Calculated properties

Formula & Space group & Functional & Result \\
\hline
Ga6ZnSiN8 & P-42m & PBEsol & unit cell volume 177.9 Å³; number of formula units Z 1 \\
layered perovskite MoSr2O4 & I4/mmm & PET-OMAD-S (machine-learned potential) & unit cell volume (14 atoms) 192.4 Å³; volume per atom 13.74 Å³ \\
CoSr2SbO6 & C2/m & PBE & unit cell volume (20 atoms) 257.0 Å³ \\
CrAs2O7 & C2/c & r2SCAN+U & unit-cell volume (Z = 4) 511.2 Å³ \\
HfBa4O6 & R-3c & r2SCAN & volume of the unit cell (hexagonal axes) 1207 Å³; number of formula units Z 6 \\
InPt2W & P4/mmm & HSE06 & volume of the unit cell (4 atoms) 65.17 Å³; volume per atom 16.29 Å³ \\
BaZrN2 & I-42d & r2SCAN & conventional cell volume (Z = 4) 310.9 Å³ \\
Ga3Ag3TaY & P-4m2 & r2SCAN & cell volume (8 atoms) 147.2 Å³ \\
Co & P-3m1 & r2SCAN & unit cell volume (5 atoms) 53.70 Å³ \\
Pt4Cu3Al & I4/mmm & r2SCAN & cell volume V (16 atoms) 217.4 Å³; volume per atom 13.59 Å³ \\
GaNiMn2N & P4/mmm & PBEsol & unit cell volume (Z = 1) 52.70 Å³ \\
Ta6W & I4/mmm & r2SCAN & unit-cell volume (Z = 2) 248.6 Å³ \\
Cr3B4 & Immm & PBE & unit cell volume (Z = 2) 111.6 Å³; volume per atom 7.973 Å³ \\
CoHf6Se2 & P-62m & HSE06 & volume of the conventional unit cell 167.6 Å³; number of atoms in the cell 9 \\
Li3Ni3TaO7 & R3 & r2SCAN+U+rVV10 & unit cell volume (hexagonal axes, 42 atoms) 379.3 Å³ \\
Ge5Si9 & R3m & PET-MAD-S 1.6 (machine-learned potential) & cell volume V (hexagonal axes) 883.6 Å³; number of formula units Z 3; volume per atom 21.04 Å³ \\